Calculated properties

yttrium iron copper carbide (Y2FeCuC) [#123] was studied in r²SCAN + SOC, where its local orbital moment on Cu for spin quantisation along the c axis equals -0.003 μB and its orbital magnetic moment of copper with spins along the a axis equals -0.001 μB.